crystal & symmetry & system & functional & remark & result \\
\hline
CFNSSn & Pnma & (011)-oriented surface, terminated by S over C & r2SCAN+rVV10 & - & γ_surf 0.23 J m-2 \\
AgCd2InS4 & Cm & - & HSE & - & HSE06 lattice thermal conductivity in the a direction at room temperature from the phonon BTE 1.97 W/m·K; HSE06 phonon thermal conductivity in the b direction at room temperature from Boltzmann transport theory 2.66 W/m·K; κL along c at room temperature (HSE06, phonon BTE) 2.05 W/m·K; HSE06 BTE mean free path Λ50 at 50% thermal conductivity accumulation at room temperature 40.5 nm; average lattice thermal conductivity without isotope scattering at room temperature from the Boltzmann transport equation using HSE06 2.24 W/m·K; HSE06 four-phonon scattering fraction for heat-carrying modes at room temperature 29.6 % \\
glassy Ta2O5 & - & C atom occupying an O site, ⟨…⟩ over sites & r²SCAN & the same calculation in HSE06 failed its lab check; a learned potential made the glass & (+/2+) double donor level above the valence band 2.57 eV; (0/+) donor level above the valence band 2.56 eV; (−/0) acceptor level above the valence band 2.81 eV; (2−/−) double acceptor level above the valence band 2.35 eV; (0/2+) transition level above the valence band 2.56 eV; (−/+) transition level above the valence band 2.69 eV \\
glassy Ta-Zr-O (cation ratio Ta:Zr = 54:46) & - & - & r2SCAN+rVV10 & a learned potential made the glass & isochoric specific heat capacity from harmonic phonons at 500 K 0.410 J/g·K; isochoric specific heat capacity from harmonic phonons at 600 K 0.424 J/g·K \\
film of Im-3m tantalum(100) on Fm-3m barium sulfide (100) & - & - & r2SCAN+rVV10 & - & shortest distance across the interface 2.51 Å; interface dipole potential step ΔV 2.29 eV \\
FeSi & C2/m & (110) surface & r²SCAN & - & γ_surf 1.87 J m-2 \\
Pd2Ti & Immm & - & r²SCAN & - & mean atoms-in-molecules (AIM) charge on Ti 1.54 e; mean atoms-in-molecules (AIM) charge on Pd -0.77 e \\
Be3Te4Zn & P-43m & Tb atom occupying a Zn lattice site & r2SCAN with HSE06 band edges & - & zero-phonon line for hole capture in charge state 0 1.78 eV; relaxation energy E_rel (hole capture, initial charge 0) 0.19 eV; average phonon energy ⟨ħω⟩ for hole trapping at a defect of charge 0 42 meV; vertical emission energy for radiative hole capture by the 0 state 1.59 eV; luminescence band width at room temperature for capture of a hole by the defect with charge 0 0.26 eV \\